Calculated properties

We ran r2SCAN on MgCd4Se5 (I-4m2) and found that its unit-cell volume is 566.3 Å³, its number of formula units Z is 2 and its volume per atom is 28.32 Å³.
We ran r2SCAN on Ga$_3$ZnHf$_2$ (Cmmm, #65) and found that its unit-cell volume (12 atoms) is 203.9 Å³.
We ran r2SCAN on ZnCa$_2$Te$_3$ (Immm, #71) and found that its unit-cell volume is 357.4 Å³ and its number of atoms in the cell is 12.
When CrS (P42/mmc) is calculated with r2SCAN, the unit-cell volume is 80.68 Å³, the number of formula units Z is 2 and the volume per atom is 20.17 Å³.
We ran r2SCAN+U on Li2Ni2TiO5 (Cm) and found that its unit-cell volume is 180.4 Å³, its number of formula units Z is 2 and its volume per atom is 9.020 Å³.
When NdCsS$_2$ (P6$_3$/mmc, #194) is calculated with Hartree-Fock, the unit-cell volume is 277.6 Å³ and the number of atoms in the cell is 8.
We ran PBEsol on Pt$_3$GeBi$_5$ (P31m, #157) and found that its unit-cell volume (9 atoms) is 219.1 Å³.
We ran r2SCAN+rVV10 on sodium barium orthovanadate (Cc, #9) and found that its unit-cell volume is 453.3 Å³ and its number of atoms in the cell is 28.
When CsSrSb (P4/nmm) is calculated with PBEsol, the unit-cell volume is 276.9 Å³ and the number of formula units Z is 2.
When RuTc$_3$ (P6$_3$/mmc, #194) is calculated with r2SCAN, the unit-cell volume (8 atoms) is 112.1 Å³.
We ran PET-OMat-S (machine-learned potential) on Ni$_7$Pt (P$\bar{6}$m2, #187) and found that its unit-cell volume is 92.15 Å³ and its number of atoms in the cell is 8.
When Au$_2$Sc (Fd$\bar{3}$m, #227) is calculated with LDA, the unit-cell volume (Z = 8) is 443.7 Å³.
We ran MACE-MPA-0 (machine-learned potential) on Ti2CO2 (I-4m2) and found that its unit-cell volume is 155.2 Å³ and its number of atoms in the cell is 10.
We ran r2SCAN+U on Ti$_7$MnSr$_6$Ba$_2$O$_{22}$ (Cmm2, #35) and found that its unit-cell volume is 978.9 Å³, its number of formula units Z is 2 and its volume per atom is 12.88 Å³.
When CrMoB8 (C2/m) is calculated with PET-OMat-S (machine-learned potential), the unit-cell volume is 160.4 Å³ and the number of atoms in the cell is 20.
We ran LDA on C49 titanium disilicide (Cmcm, #63) and found that its unit-cell volume (12 atoms) is 163.3 Å³.
When Ba2CdO3 (Immm) is calculated with r2SCAN, the unit-cell volume is 219.4 Å³ and the number of formula units Z is 2.
When cubic barium titanate is calculated with PET-OMAD-S+D3(BJ) (machine-learned potential), the unit-cell volume is 61.48 Å³, the number of atoms in the cell is 5 and the volume per atom is 12.30 Å³.
We ran MACE-MPA-0 (machine-learned potential) on Ti$_2$Se$_3$ (P2$_1$/m, #11) and found that its unit-cell volume (Z = 2) is 207.6 Å³ and its volume per atom is 20.76 Å³.
When TaSrS$_3$ (Pma2, #28) is calculated with r2SCAN+rVV10, the unit-cell volume is 449.2 Å³ and the number of formula units Z is 4.
We ran PET-OMAD-S (machine-learned potential) on Pd$_2$Ba (P6/mmm, #191) and found that its unit-cell volume (3 atoms) is 75.84 Å³ and its volume per atom is 25.28 Å³.
When InAuTi (F$\bar{4}$3m, #216) is calculated with r2SCAN, the unit-cell volume is 248.8 Å³ and the number of formula units Z is 4.
When InCuRh$_2$ (Fm$\bar{3}$m, #225) is calculated with r2SCAN, the unit-cell volume is 234.2 Å³ and the number of atoms in the cell is 16.
We ran r2SCAN on Pt$_3$Pb$_2$O$_8$ (R$\bar{3}$m, #166) and found that its unit-cell volume (hexagonal axes) is 577.6 Å³, its number of atoms in the cell is 39 and its volume per atom is 14.81 Å³.